DFT-r2SCAN run on Ag₂Mg₂SeO₆ in C2/m, monoclinic finished: mean Bader charge (Ag) = 0.60 e, mean Bader charge (Mg) = 1.76 e, mean Bader charge (Se) = 2.83 e, mean Bader charge (O) = -1.26 e
DFT-r2SCAN run on Ag₂MgInF₇ weberite, neutral Va_In, indium-rich environment finished: unrelaxed formation energy = 12.11 eV, change of net moment = 3 μB
r²SCAN+D3(BJ) run on TlTeO3F in P21/m finished: formation energy = -1.2 eV per atom
DFT-r2SCAN run on Ti4Ru3Cu in Pmmm finished: bulk modulus = 204 GPa
DFT-r2SCAN run on Na2YCuF8 in P-1 finished: field gradient Vzz (Cu) = -23.6 ×10²¹ V/m², field gradient's asymmetry (Cu) = 0.03, quadrupole coupling size (Cu) = 125 MHz, highest NQR line (Cu) = 62.7 MHz
DFT-r2SCAN run on Ta₃WIr₄ in Pmmm, orthorhombic, (112)-oriented surface, Ta₃WIr₄ termination above Ta₃WIr₄ finished: surface energy = 2.7 J/m²
r²SCAN+rVV10 run on GeTeSe in P21/m, at 300 K finished: median free path (heat carriers) = 14 nm, median speed (heat carriers) = 1.5 km/s, median lifetime (heat carriers) = 8.2 ps
DFT-r2SCAN run on GdUIr2 in P21/m finished: states at the Fermi level per eV per atom of its element (Gd 5d) = 0.45, states at the Fermi level per eV per atom of its element (Gd 4f) = 0.026, states at the Fermi level per eV per atom of its element (U 6d) = 0.48, states at the Fermi level per eV per atom of its element (U 5f) = 1.13, states at the Fermi level per eV per atom of its element (Ir 5d) = 0.14